Computed values

Calculations on Se5 Te3 (No. 221) with PET-OMAD-S (machine-learned potential) yield a cell volume of 200.2 Å³ and a number of atoms in the cell of 8. With DFT-PBEsol, we obtain for VWMoMn (P42/mmc) a volume of the unit cell of 109.1 Å³ and a number of formula units Z of 2.